First-principles data

Q: What does r2SCAN+rVV10 give for trigonal MoWAs2Br2 (P3m1) (+2% biaxial strain in the (0001) plane, other dimensions held)?
A: The hole effective mass m<sub>h</sub>* harmonically averaged over directions is 6.070 m_e, the energy difference ΔE with respect to the unstrained lattice is 9.679 meV/atom and the direction-averaged in-plane stress σ<sub>ip</sub> (positive for tension) is 3.713 GPa.

Q: What does AM05 give for rhombohedral sodium lead tin chloride Na<sub>2</sub>PbSnCl<sub>6</sub> (R3) (-3% [0001] uniaxial strain)?
A: The volume per atom is 28.7 A^3/atom.

Q: What does HSE06, of the electrons alone, at long wavelengths give for monoclinic MoB<sub>2</sub>O<sub>6</sub> (C2)?
A: The RI is 1.555 and the n<sub>max</sub> − n<sub>min</sub> is 0.174.

Task: estimate the r2SCAN, with faces that a learned potential relaxed and DFT didn't result for cubic lutetium cobalt oxide Lu<sub>2</sub>Co<sub>2</sub>O<sub>7</sub> (Fd-3m).
Answer: formation energy of a 5 nm nanoparticle from MLIP-relaxed slabs (no DFT relaxation) -2.243 eV per atom

Task: estimate the r2SCAN+rVV10 result for monoclinic Sb<sub>2</sub>SeS<sub>2</sub> (C2/m).
Answer: selenium electric field gradient (V<sub>zz</sub>) 21.0 ×10²¹ V/m² and asymmetry parameter of the electric field gradient at Se 0.68

Task: estimate the r²SCAN result for the (001) surface plane of tetragonal gadolinium ruthenium germanide GdRu<sub>2</sub>Ge<sub>2</sub> (I4/mmm) (terminated by a half-occupied layer of Gd over Ge).
Answer: surface energy σ 1.24 J/m2

Q: What does r²SCAN give for tetragonal palladium indium antimonide Pd<sub>12</sub>In<sub>3</sub>Sb (P4/mmm)?
A: The volume per atom is 16.0 A^3/atom.

Task: estimate the r2SCAN with HSE06 band edges result for La vacancy in LaTmO3 (Pnma) (in the growth that favours it most).
Answer: formation energy with the Fermi level at midgap -0.89 eV

Task: estimate the band alignment in G0W0 (on r2SCAN's bands) result for the (11-1) surface plane of monoclinic Li<sub>8</sub>Zn<sub>4</sub>Al<sub>2</sub>VSbS<sub>16</sub> (P2) (remark: from the mean of two faces 0.6 eV apart).
Answer: IP (G0W0, most stable surface) 7.20 eV and surface G0W0 electron affinity 4.43 eV

Q: What does r2SCAN+D3(BJ) give for rhombohedral In<sub>2</sub>SeS (R3m)?
A: The formation energy from the elements is -0.70 eV per atom.

Q: What does r2SCAN+rVV10 give for a film of CuAu<sub>3</sub> (111) (Pm-3m) on Zr<sub>2</sub>Si (001) (I4/mcm), lattice match 2?
A: The work of separation per unit area is 3.76 J/m2, the minimum distance across the interface d<sub>min</sub> is 2.47 Å and the contact potential difference is 1.17 eV.

Task: estimate the r²SCAN result for MnRhP (P-62m).
Answer: Δa/a (%) per 1% ΔV/V 0.30 and linear strain along c (%) per 1% increase in volume 0.41

Q: What does r2SCAN+rVV10 with HSE06 band edges give for Si-site P (PSi) in monoclinic Ba<sub>2</sub>SiSe<sub>4</sub> (P2<sub>1</sub>/m) (remark: further charges may be stable)?
A: The zero-phonon transition energy for hole capture by the q = -1 defect is 1.74 eV, the lattice relaxation energy for hole capture by the -1 charge state is 0.72 eV, the average phonon energy ⟨ħω⟩ for hole trapping at a defect of charge -1 is 20 meV, the HR factor S, lower limit (h⁺ capture, charge state -1) is 36.3, the classical activation barrier to radiationless hole capture at a centre of charge -1 is 0.36 eV and the luminescence peak if a centre of charge -1 captures a hole radiatively is 1.02 eV.

Q: What does rev-vdW-DF2 give for triclinic Ba<sub>3</sub>As<sub>2</sub>P<sub>4</sub>N<sub>8</sub>O<sub>6</sub> (P-1)?
A: The volume per atom is 14.0 A^3/atom.

Task: estimate the LDA result for hexagonal Hf-Al compound HfAl<sub>2</sub> (P6/mmm).
Answer: density of states N(E) averaged over approximately E<sub>F</sub> ± 0.4 eV 0.501 states/eV per atom

Task: estimate the r²SCAN result for the (103) surface plane of tetragonal molybdenum oxide Mo<sub>2</sub>O (I4<sub>1</sub>/amd).
Answer: surface energy σ 1.08 J/m2